Calculated properties

1. Mo2IrPt [Pmm2, No. 25]: r²SCAN Mo 4d contribution to N(EF) in states per eV per Mo atom 0.61, Ir 5d contribution to N(EF) in states per eV per Ir atom 0.33, Pt 5d contribution to N(EF) in states per eV per Pt atom 0.24
2. Sc4CuAg3 [P4/mmm, No. 123]: r²SCAN Sc 3d contribution to N(EF) in states per eV per Sc atom 0.87, Cu 3d contribution to N(EF) in states per eV per Cu atom 0.11, Ag 4d contribution to N(EF) in states per eV per Ag atom 0.062
3. Sc5Mg2Pd2Pt [P4/mbm]: r²SCAN Sc 3d contribution to N(EF) in states per eV per Sc atom 0.91, Pd 4d contribution to N(EF) in states per eV per Pd atom 0.071, Pt 5d contribution to N(EF) in states per eV per Pt atom 0.14
4. V3FeN [Cmcm]: r²SCAN V 3d contribution to N(EF) in states per eV per V atom 0.91, Fe 3d contribution to N(EF) in states per eV per Fe atom 0.80, N 2p contribution to N(EF) in states per eV per N atom 0.043
5. Rh4SnGe3 [Pm, No. 6]: r²SCAN Rh 4d contribution to N(EF) in states per eV per Rh atom 0.51, Sn 5s contribution to N(EF) in states per eV per Sn atom 0.068, Sn 5p contribution to N(EF) in states per eV per Sn atom 0.36, Ge 4s contribution to N(EF) in states per eV per Ge atom 0.059, Ge 4p contribution to N(EF) in states per eV per Ge atom 0.34
6. TaVRu [I4mm]: r²SCAN Ta 5d contribution to N(EF) in states per eV per Ta atom 0.45, V 3d contribution to N(EF) in states per eV per V atom 0.99, Ru 4d contribution to N(EF) in states per eV per Ru atom 0.32
7. Ba2FeAs2 [Ibam, No. 72]: r²SCAN+rVV10 Ba 5d contribution to N(EF) in states per eV per Ba atom 0.049, Fe 3d contribution to N(EF) in states per eV per Fe atom 0.079, As 4s contribution to N(EF) in states per eV per As atom 0.00, As 4p contribution to N(EF) in states per eV per As atom 0.095
8. KEuGeSe4 [P21/m, No. 11]: r²SCAN+rVV10 Eu 5d contribution to N(EF) in states per eV per Eu atom 0.052, Eu 4f contribution to N(EF) in states per eV per Eu atom 3.09, Ge 4s contribution to N(EF) in states per eV per Ge atom 0.007, Ge 4p contribution to N(EF) in states per eV per Ge atom 0.018, Se 4p contribution to N(EF) in states per eV per Se atom 0.21
9. Ag3ReBr2Cl6 [C2/m, No. 12]: r²SCAN+rVV10 Ag 4d contribution to N(EF) in states per eV per Ag atom 0.31, Re 5d contribution to N(EF) in states per eV per Re atom 0.78, Br 4p contribution to N(EF) in states per eV per Br atom 0.46, Cl 3p contribution to N(EF) in states per eV per Cl atom 0.19
10. CaNi2AsN [Cmcm, No. 63]: r²SCAN Ca 3d contribution to N(EF) in states per eV per Ca atom 0.16, Ni 3d contribution to N(EF) in states per eV per Ni atom 0.72, As 4s contribution to N(EF) in states per eV per As atom 0.033, As 4p contribution to N(EF) in states per eV per As atom 0.39, N 2p contribution to N(EF) in states per eV per N atom 0.46
11. SrLa2Se3 [Immm]: r²SCAN+rVV10 Sr 4d contribution to N(EF) in states per eV per Sr atom 0.27, La 5d contribution to N(EF) in states per eV per La atom 0.87, La 4f contribution to N(EF) in states per eV per La atom 0.18, Se 4p contribution to N(EF) in states per eV per Se atom 0.056
12. Sc2CrRh5B2 [P4/mbm]: r²SCAN Sc 3d contribution to N(EF) in states per eV per Sc atom 0.21, Cr 3d contribution to N(EF) in states per eV per Cr atom 0.56, Rh 4d contribution to N(EF) in states per eV per Rh atom 0.33, B 2p contribution to N(EF) in states per eV per B atom 0.11